Simulation summary

Ni₃Fe₂CaAs₃ in Cmcm, No. 63; DFT-PBE; unit cell volume: 535.3 Å³; number of formula units Z: 4; volume per atom: 14.87 Å³
FeLiS₂ in P1, No. 1; r2SCAN+rVV10; unit cell volume (Z = 5): 393.0 Å³; volume per atom: 19.65 Å³